First-principles data

vdW-DF-cx run on orthorhombic PbSb₂Sr₂ (space group Cmc2₁) finished: calculated minimum direct band gap = 0.621 eV
r2SCAN with HSE06 band edges run on hexagonal HfO₉Si₃Sr (space group P6̄c2), Gd_Sr center finished: emission bandwidth at 300 K for hole capture by a center of charge 0 = 0.63 eV
r2SCAN run on orthorhombic InPt₅ (space group Cmmm) finished: C44 = 90.4 GPa, C55 = 79.6 GPa, C66 = 58.8 GPa
r2SCAN run on YCo2GaC (space group Cmcm) finished: B_0 = 140 GPa
r2SCAN run on Ce3Ni6Si2 (space group Im-3m) finished: Ni-site V_zz = -2.85 ×10²¹ V/m², η_Q(Ni) = 0.71, magnitude of the Ni quadrupole coupling constant = 11.2 MHz, highest-frequency Ni NQR line = 6.03 MHz, Si-site V_zz = -1.14 ×10²¹ V/m², η_Q(Si) = 0.00
HSE06 run on rhombohedral HgInPS (space group R3m), constrained to the HgInPSe lattice finished: calculated minimum direct band gap = 0.678 eV
r2SCAN run on tetragonal CrMn₂NSn (space group P4/mmm) finished: real part of the dielectric constant at a wavelength of 633 nm = 0.40, imaginary part of the dielectric function at 633 nm = 21
DD-RSH-CAM run on triclinic ordered AgCd₀.₅Zn₁.₅GaS₄ (space group P1), V_S center, crystallographic site 1a located at 0.39, 0.01, 0.01 (remark: further charges may be stable) finished: transition level ε(2+/0) measured from the VBM = 1.59 eV, transition level ε(2+/0) measured down from the CBM = 1.70 eV, transition level ε(0/2-) measured from the VBM = 3.22 eV, transition level ε(0/2-) measured down from the CBM = 0.06 eV